crystal, symmetry, system, functional, remark, E(2-/3-) - E_VBM [eV], E_CBM - E(2-/3-) [eV]
monoclinic HfO2, P21/c, Si on Hf's site next to Ta on Hf's site, HSE, some electrons of Si_Hf–Ta_Hf(-2) may be the host's own; some electrons of Si_Hf–Ta_Hf(-3) may be the host's own, 5.46, 0.22